Sc3Ni2Ge3 (No. 63) was studied in r²SCAN, where its product of resistivity and electron mean free path along the least favourable axis equals 43.3 ×10⁻¹⁶ Ω m².